Computed values

SnMg₃Cl₈ (space group R-3m) was studied in r²SCAN+rVV10, where its volume equals 24.2 Å³/atom.
Within GW (G₀W₀@r²SCAN), Os₄ThAs₁₂ (space group Im-3) is found to have a quasiparticle weight at valence top of 0.78, a quasiparticle weight at conduction bottom of 0.76 and a calculated band gap with spin-orbit coupling of 0.56 eV.
PdMgSc (space group Cmcm) was studied in r²SCAN, where its shear modulus equals 32.1 GPa, its Young's modulus equals 85.9 GPa, its Poisson ratio equals 0.34, its density equals 5.13 g/cm³, its hydrostatic bulk modulus equals 87.0 GPa and its universal anisotropy index equals 0.41.
PtCaAs (space group I4₁md) was studied in r²SCAN, where its unscreened plasma energy of free electrons equals 3.18 eV, its least unscreened plasma energy over polarisations equals 2.20 eV, its lowest plasmon equals 14.13 eV, its plasmonic quality −ε1/ε2 at 633 nm equals 0.29, its sunlight absorbed by an opaque piece equals 49 % and its daylight through a 10 nm film equals 47 %.
U₂K₃Se₆ (space group R-3c) was studied in r²SCAN+rVV10 (remark: the magnetic order is undecided), where its largest atomic moment equals 1.94 μB, its magnetisation equals 0.10 T and its lead of parallel spins over the best other order equals -1 meV per magnetic atom.
Within HSE06, Al on Si's site next to interstitial C in 4H-SiC (space group P63mc) (remark: shallow levels aren't counted) is found to have a highest stable charge of 3 e and a lowest stable charge of -2 e.
Within r²SCAN+U, spinel Ga₂MnO₄ is found to have a vibrational free energy (50 K) of 67 meV/atom, a vibrational free energy (100 K) of 66 meV/atom, a vibrational free energy (200 K) of 59 meV/atom, a vibrational free energy (298 K) of 44 meV/atom, a vibrational free energy (600 K) of -37 meV/atom and a vibrational free energy (1000 K) of -200 meV/atom.
Within WC, Zn₂Au₂Sr (space group I4/mmm) is found to have a formation energy of -0.51 eV/atom.
CoHfB₄ (space group Pbam) was studied in r²SCAN, where its nearest neighbours (B–B) equals 1.69 Å, its nearest neighbours (Co–B) equals 2.12 Å and its nearest neighbours (Hf–B) equals 2.47 Å.
Cr₂Na₂SiS₆ (space group C2/m) was studied in r²SCAN, where its electron density of states mass equals 4.1 m_e, its effective density of conduction states at 300 K equals 2.1e+20 per cm³, its distance to the next conduction band of its spin equals 0.02 eV, its hole mass equals 2.1 m_e, its hole density of states mass equals 4.8 m_e and its effective density of valence states at 300 K equals 2.6e+20 per cm³.
La₂PN₄ (space group Pnma) was studied in r²SCAN, where its resistivity times mean free path along worst axis equals 65.3 ×10⁻¹⁶ Ω m² and its spin polarisation of current equals -65 %.
Within r²SCAN, Bi₂Ca₃O₇ (space group Cmc2₁) is found to have a field gradient Vzz (Bi) of -11.9 ×10²¹ V/m², a field gradient's asymmetry (Bi) of 0.32, a quadrupole coupling size (Bi) of 122 MHz and a highest NQR line (Bi) of 20.1 MHz.
Within SOGGA, SrHgSi (space group P63/mmc) (+1.6% uniaxial strain along [0001]) is found to have a lowest optical phonon at the zone centre (negative if imaginary) of 50.36 cm⁻¹.
Within r²SCAN, a (112) slab of Zn₂P₂S (space group I-4m2) is found to have a surface ionization energy of 5.29 eV.
AuPdMn₂ (space group Pmmm) was studied in r²SCAN, where its field gradient Vzz (Mn) equals 1.89 ×10²¹ V/m², its field gradient's asymmetry (Mn) equals 0.08, its quadrupole coupling size (Mn) equals 15.1 MHz, its highest NQR line (Mn) equals 4.53 MHz, its field gradient Vzz (Pd) equals -5.39 ×10²¹ V/m² and its field gradient's asymmetry (Pd) equals 0.22.
Within r²SCAN+rVV10 with HSE06 band edges, N on Se's site in ZrSe3 (space group P21/m) (site 2e at 0.61 0.25 0.83) is found to have a zero phonon line (electron capture at charge 0) of 0.64 eV, a relaxation energy (electron capture at charge 0) of 0.36 eV, a mean phonon energy (electron capture at charge 0) of 39 meV, a lower bound on the Huang Rhys factor (electron capture at charge 0) of 9.2 and a classical barrier to nonradiative capture (electron capture at charge 0) of 0.06 eV.
The (101) surface of CrFe2Rh (space group I4/mmm) (ending in Fe over Rh) was studied in r²SCAN, where its work function equals 4.18 eV.
Sc₃YLa₃Se₈ (space group R-3m) was studied in r²SCAN+rVV10, where its interband ε2 (0.5 eV) equals 23, its interband ε2 (0.75 eV) equals 11, its interband ε2 (1 eV) equals 4.2, its interband ε2 (1.25 eV) equals 2.4, its interband ε2 (1.5 eV) equals 1.9 and its interband ε2 (2 eV) equals 1.9.
Within r²SCAN+U, Sn₄Cu₃CaO₁₂ (space group Im-3) is found to have a shear modulus of 97 GPa and a Young's modulus of 250 GPa.
MnZrGe (space group Pnma) was studied in r²SCAN with spin–orbit coupling, where its orbital moments (spins along a, Zr) equals -0.005 μB.
Within r²SCAN with HSE06 band edges, a Rh contact to Ge(110) is found to have an electron barrier of 0.70 eV and a hole barrier of -0.05 eV. In the lab, Rh on Ge shows a Schottky barrier for electrons of 0.4 eV (300 K, n-type, highest reported value).
Within r²SCAN+U and HSE06, TiNiY₂O₆ (space group P2₁/c) is found to have a static dielectric constant of 22.5.
Within r²SCAN+rVV10, tetragonal SnO₂(110) on tetragonal Ga₂AsP(100) [zincblende (110)] is found to have a work of separation of 1.47 J/m², a shortest distance across of 1.67 Å and an interface dipole of 0.96 eV.
Hf₂N (space group I4₁/amd) was studied in HSE06, where its calculated band gap equals 0.00 eV.